DFT results

GaSn$_{2}$Bi [I-42d, tetragonal] was studied in SevenNet-l3i5 (machine-learned potential), where its unit cell volume (Z = 4) equals 564.1 Å³.
Within DFT (r2SCAN), Co6Ga5 [C2/m] is found to have a cell volume (44 atoms) of 550.9 Å³.
Within DFT-PBEsol, ZnNi2O4 [I41/a] is found to have a unit cell volume of 271.0 Å³, a number of atoms in the cell of 28 and a volume per atom of 9.680 Å³.
Within DFT (r2SCAN), ScTi$_{2}$N$_{3}$ [Immm, orthorhombic] is found to have a cell volume of 120.2 Å³ and a number of formula units Z of 2.
TaNbSe$_{2}$S$_{4}$ [P2$_{1}$/m, monoclinic] was studied in r2SCAN+rVV10, where its volume of the unit cell equals 318.1 Å³ and its number of atoms in the cell equals 16.
Within PET-OMat-S (machine-learned potential), Au3Al2 [Pnma] is found to have a unit cell volume (Z = 4) of 363.2 Å³.
Li2YSn [F-43m] was studied in DFT (r2SCAN), where its volume of the unit cell (Z = 4) equals 358.1 Å³.
GeOF$_{2}$ [P2$_{1}$/c, monoclinic] was studied in r2SCAN+rVV10, where its volume of the unit cell (Z = 4) equals 168.8 Å³ and its volume per atom equals 10.55 Å³.